Compound  Symmetry  Theory  Magnetic moment [μB per formula unit]
AlGaTe3  Cc  r²SCAN+rVV10  0.00
Ge3As2Se6  R-3m  HSE06+D3  0.00